With r²SCAN with spin–orbit coupling, we obtain for Y2InO4Br (Cmcm, No. 63) a spin splitting of the valence band of 0.00 meV, a VB spin-splitting coefficient α of 0.00 eV Å, a SOC-induced conduction-band spin splitting of 0.00 meV and a conduction-band spin-splitting coefficient α of 0.00 eV Å.
With r²SCAN with spin–orbit coupling, we obtain for C6H13Cl2NO (P-1, No. 2) a spin splitting of the valence band of 0.00 meV, a VB spin-splitting coefficient α of 0.00 eV Å, a SOC-induced conduction-band spin splitting of 0.00 meV and a conduction-band spin-splitting coefficient α of 0.00 eV Å.
With r²SCAN with spin–orbit coupling, we obtain for monocarboaluminate (Ca4Al2(CO3)(OH)12·5H2O) a spin splitting of the valence band of 0.00 meV and a SOC-induced conduction-band spin splitting of 0.00 meV.
Calculations on KLiZnH4 (P63, No. 173) with r²SCAN with spin–orbit coupling yield a spin splitting of the valence band of 12 meV and a SOC-induced conduction-band spin splitting of 1 meV.
Calculations on Rb2U3ZrO12 (R-3m) with r²SCAN with spin–orbit coupling yield a spin splitting of the valence band of 0.00 meV, a VB spin-splitting coefficient α of 0.00 eV Å, a SOC-induced conduction-band spin splitting of 0.00 meV and a conduction-band spin-splitting coefficient α of 0.00 eV Å.
With r²SCAN with spin–orbit coupling, we obtain for KBi (P21/c) a spin splitting of the valence band of 0.00 meV, a VB spin-splitting coefficient α of 0.00 eV Å, a SOC-induced conduction-band spin splitting of 0.00 meV and a conduction-band spin-splitting coefficient α of 0.00 eV Å.
With r²SCAN with spin–orbit coupling, we obtain for potassium metathiosilicate (P-1, No. 2) a spin splitting of the valence band of 0.00 meV, a VB spin-splitting coefficient α of 0.00 eV Å, a SOC-induced conduction-band spin splitting of 0.00 meV and a conduction-band spin-splitting coefficient α of 0.00 eV Å.
With r²SCAN with spin–orbit coupling, we obtain for Fr2AgAsBr6 (Fm-3m, No. 225) a spin splitting of the valence band of 0.00 meV, a VB spin-splitting coefficient α of 0.00 eV Å, a SOC-induced conduction-band spin splitting of 0.00 meV and a conduction-band spin-splitting coefficient α of 0.00 eV Å.
With r²SCAN with spin–orbit coupling, we obtain for Sr2CeZrO6 (P21/c, No. 14) a spin splitting of the valence band of 0.00 meV, a VB spin-splitting coefficient α of 0.00 eV Å, a SOC-induced conduction-band spin splitting of 0.00 meV and a conduction-band spin-splitting coefficient α of 0.00 eV Å.
Calculations on C13H10ClI2N (C2/c, No. 15) with r²SCAN with spin–orbit coupling yield a spin splitting of the valence band of 0.00 meV, a VB spin-splitting coefficient α of 0.00 eV Å, a SOC-induced conduction-band spin splitting of 0.00 meV and a conduction-band spin-splitting coefficient α of 0.00 eV Å.
Calculations on LaAsP (P21/c, No. 14) with r²SCAN with spin–orbit coupling yield a spin splitting of the valence band of 0.00 meV, a VB spin-splitting coefficient α of 0.00 eV Å, a SOC-induced conduction-band spin splitting of 0.00 meV and a conduction-band spin-splitting coefficient α of 0.00 eV Å.
Calculations on ordered Sr0.625Ca0.375Te (R-3m, No. 166) with r²SCAN with spin–orbit coupling yield a spin splitting of the valence band of 0.00 meV, a VB spin-splitting coefficient α of 0.00 eV Å, a SOC-induced conduction-band spin splitting of 0.00 meV and a conduction-band spin-splitting coefficient α of 0.00 eV Å.
Calculations on Ce(IO3)4 (P42/n, No. 86) with r²SCAN with spin–orbit coupling yield a spin splitting of the valence band of 0.00 meV, a VB spin-splitting coefficient α of 0.00 eV Å, a SOC-induced conduction-band spin splitting of 0.00 meV and a conduction-band spin-splitting coefficient α of 0.00 eV Å.
Calculations on ZnN2H4Te (P21, No. 4) with r²SCAN with spin–orbit coupling yield a spin splitting of the valence band of 6 meV, a VB spin-splitting coefficient α of 0.07 eV Å, a SOC-induced conduction-band spin splitting of 16 meV and a conduction-band spin-splitting coefficient α of 0.14 eV Å.
With r²SCAN with spin–orbit coupling, we obtain for RbAlSiO4 (P63) a spin splitting of the valence band of 12 meV and a SOC-induced conduction-band spin splitting of 0.00 meV.
With r²SCAN with spin–orbit coupling, we obtain for MgTa2N4 (Cmcm, No. 63) a spin splitting of the valence band of 0.00 meV, a VB spin-splitting coefficient α of 0.00 eV Å, a SOC-induced conduction-band spin splitting of 0.00 meV and a conduction-band spin-splitting coefficient α of 0.00 eV Å.
With r²SCAN with spin–orbit coupling, we obtain for Sr2AlH7 (C2/c) a spin splitting of the valence band of 0.00 meV, a VB spin-splitting coefficient α of 0.00 eV Å, a SOC-induced conduction-band spin splitting of 0.00 meV and a conduction-band spin-splitting coefficient α of 0.00 eV Å.
With r²SCAN with spin–orbit coupling, we obtain for strontium orthotellurate (R-3, No. 148) a spin splitting of the valence band of 0.00 meV, a VB spin-splitting coefficient α of 0.00 eV Å, a SOC-induced conduction-band spin splitting of 0.00 meV and a conduction-band spin-splitting coefficient α of 0.00 eV Å.
Calculations on InS2BrO8 (C2/m, No. 12) with r²SCAN with spin–orbit coupling yield a spin splitting of the valence band of 0.00 meV, a VB spin-splitting coefficient α of 0.00 eV Å, a SOC-induced conduction-band spin splitting of 0.00 meV and a conduction-band spin-splitting coefficient α of 0.00 eV Å.
Calculations on Rb2CdP2O6 (R-3m, No. 166) with r²SCAN with spin–orbit coupling yield a spin splitting of the valence band of 0.00 meV, a VB spin-splitting coefficient α of 0.00 eV Å, a SOC-induced conduction-band spin splitting of 0.00 meV and a conduction-band spin-splitting coefficient α of 0.00 eV Å.
With r²SCAN with spin–orbit coupling, we obtain for Rb2CdI2Cl2 (I4/mmm) a spin splitting of the valence band of 0.00 meV, a VB spin-splitting coefficient α of 0.00 eV Å, a SOC-induced conduction-band spin splitting of 0.00 meV and a conduction-band spin-splitting coefficient α of 0.00 eV Å.
With r²SCAN with spin–orbit coupling, we obtain for CaTaSbO6 (P-31c, No. 163) a spin splitting of the valence band of 0.00 meV, a VB spin-splitting coefficient α of 0.00 eV Å, a SOC-induced conduction-band spin splitting of 0.00 meV and a conduction-band spin-splitting coefficient α of 0.00 eV Å.
Calculations on CsNa2AuO2 (Pnnm, No. 58) with r²SCAN with spin–orbit coupling yield a spin splitting of the valence band of 0.00 meV, a VB spin-splitting coefficient α of 0.00 eV Å, a SOC-induced conduction-band spin splitting of 0.00 meV and a conduction-band spin-splitting coefficient α of 0.00 eV Å.
With r²SCAN with spin–orbit coupling, we obtain for SrCuScTeSe2 (Cmcm, No. 63) a spin splitting of the valence band of 0.00 meV, a VB spin-splitting coefficient α of 0.00 eV Å, a SOC-induced conduction-band spin splitting of 0.00 meV and a conduction-band spin-splitting coefficient α of 0.00 eV Å.